First-principles data

Within r2SCAN, α-MgH2 (P42/mnm) is found to have a cell volume V (6 atoms) of 59.84 Å³.

AlTiTaO6 (P-31c) was studied in r2SCAN, where its cell volume V (Z = 2) equals 180.7 Å³ and its volume per atom equals 10.04 Å³.

Within r2SCAN, Zr2HgS (R-3m) is found to have a unit-cell volume (hexagonal axes, 24 atoms) of 486.2 Å³.

Within r2SCAN, PdAu6Zn2 (C2/m) is found to have a cell volume of 296.6 Å³ and a number of atoms in the cell of 18.

Na3FeSc2Ir2O9 (R3m) was studied in r2SCAN, where its unit cell volume (hexagonal axes, 51 atoms) equals 575.8 Å³.

LiAgSnSb2 (P-4m2) was studied in PBE+D3, where its volume of the unit cell (5 atoms) equals 139.3 Å³.

Rb2NbSeBr3F2 (Fmm2) was studied in mBEEF, where its cell volume V (36 atoms) equals 1132 Å³.

Nb5V2N8 (Cmcm) was studied in r2SCAN, where its conventional cell volume (Z = 4) equals 631.8 Å³.